Calculated properties

NaBeAs [P63/mmc] was studied in DFT-r2SCAN, where its unit cell volume (6 atoms) equals 112.6 Å³.
Zn2(SO4)S [C2/m] was studied in DFT-r2SCAN, where its conventional cell volume equals 486.1 Å³ and its number of formula units Z equals 4.
scandium disilicide [Cmcm] was studied in DFT-PBEsol, where its volume of the conventional unit cell equals 194.6 Å³ and its number of formula units Z equals 4.
TlSb3(N3)12 [P1] was studied in r2SCAN+rVV10, where its volume of the conventional unit cell equals 544.0 Å³ and its number of formula units Z equals 1.
Within PET-OMat-S (machine-learned potential), Pd2HfGe2 [I4/mmm] is found to have a cell volume of 170.0 Å³ and a number of atoms in the cell of 10.
Sr2PdGa3 [Fmmm] was studied in DFT-PBEsol, where its cell volume equals 1166 Å³, its number of atoms in the cell equals 48 and its volume per atom equals 24.30 Å³.
Within r2SCAN+rVV10, Rb3Na3CdBr8 [R-3m] is found to have a conventional cell volume (hexagonal axes) of 1498 Å³ and a number of atoms in the cell of 45.
Within PET-OMat-S (machine-learned potential), ordered Zr0.5Ti0.5GeSi [C2] is found to have a volume of the unit cell (12 atoms) of 197.5 Å³.